Simulation summary

1. KInAs (C2/m): GGA-PBEsol formation energy per atom -0.41 eV per atom
2. VPdTe4 (Cm): BEEF-vdW (remark: doubtful: it includes the strain energy of another functional's geometry) formation energy per atom -0.24 eV per atom
3. Tl2Cu3(SeO3)6 (P-1): r2SCAN+U formation energy per atom -0.90 eV per atom
4. CaCu3MnTc3O12 (R-3): r2SCAN+U formation energy per atom -1.69 eV per atom
5. MgPd6P (R-3): r²SCAN formation energy per atom -0.45 eV per atom
6. Ga2Al4O9 (C2/m): r²SCAN formation energy per atom -2.89 eV per atom
7. HfTa2Zr3GaBi2 (Amm2): r²SCAN formation energy per atom -0.30 eV per atom
8. V2SiO5 (Fddd): r2SCAN+U formation energy per atom -2.75 eV per atom
9. In2Al4As5Bi (P3m1): r²SCAN formation energy per atom -0.39 eV per atom
10. Al3As2N (Cmc21): AM05 (remark: doubtful: it includes the strain energy of another functional's geometry) formation energy per atom -0.64 eV per atom
11. Cd31SnSe24S8 (Cm): HSEsol formation energy per atom -0.71 eV per atom
12. Sr2Cu2SnGe3 (Amm2): OFR2 (remark: doubtful: it includes the strain energy of another functional's geometry) formation energy per atom -0.44 eV per atom
13. S (P3121), non-spin-polarized: r2SCAN+rVV10 formation energy per atom 0.04 eV per atom [lab value: S (monoclinic, P21/c): formation enthalpy = 0.297 kJ/mol (298 K, relative to orthorhombic sulfur)]
14. CdZn3S4 (P-4m2): r²SCAN formation energy per atom -0.92 eV per atom
15. ScHf3Ti2 (P-62m): rev-vdW-DF2 formation energy per atom 0.03 eV per atom
16. Ra2CuV2F12 (P1): r2SCAN+U formation energy per atom -3.35 eV per atom
17. C25H32N2O7 (P1): r2SCAN+rVV10 formation energy per atom -0.24 eV per atom
18. Y2Sc4C3Bi3 (C2/c): r²SCAN formation energy per atom -0.76 eV per atom
19. NiIr2Zn (Cm): r²SCAN formation energy per atom -0.09 eV per atom
20. Mg2Pd2Au3 (C2/m): r²SCAN formation energy per atom -0.51 eV per atom
21. Cu4Ni3MoO8 (R-3m): r²SCAN formation energy per atom -1.12 eV per atom
22. Li3BO3 (P21/c): r2SCAN+rVV10 formation energy per atom -2.45 eV per atom
23. Na2YSbS4 (P2/m): DFT-LDA formation energy per atom -1.40 eV per atom
24. LaCeGeSi (Amm2): r²SCAN formation energy per atom -0.84 eV per atom
25. SrIn2O4 (Pnma): PBE0 formation energy per atom -2.04 eV per atom
26. Mn3Ta2O8 (I41/a): r2SCAN0 formation energy per atom -2.73 eV per atom
27. Bi2Ir2O7 pyrochlore: r²SCAN formation energy per atom -1.11 eV per atom
28. Ca(BF4)2 (C2/m): r2SCAN+rVV10 formation energy per atom -3.45 eV per atom
29. Ag2WO4 (Pnn2): PET-MAD (a learned potential that was trained on r2SCAN), at its own relaxed structure and not DFT's (remark: in space group Pnnm) formation energy per atom -1.42 eV per atom [lab value: Ag2WO4 (phase not stated): formation enthalpy = -221.2 kcal/mol (298 K)]
30. La3Si3Sb (Cmcm): r²SCAN formation energy per atom -0.93 eV per atom
31. LaPd2GaGe (P4/nmm): r²SCAN formation energy per atom -0.89 eV per atom
32. HoNi4B (P6/mmm): r²SCAN formation energy per atom -0.50 eV per atom